Calculated properties

Task: estimate the DFT-r2SCAN result for Au4CaY2Zn (R-3m).
Answer: mean Bader charge (Ca) 1.38 e, mean Bader charge (Y) 1.78 e, mean Bader charge (Au) -1.29 e and mean Bader charge (Zn) 0.22 e

Q: What does DFT-r2SCAN give for Co6IrNi3 (P21/m)?
A: The states at Fermi level with spin-orbit coupling is 0.62 per eV per atom and the cohesive energy with spin-orbit coupling is 4.80 eV/atom.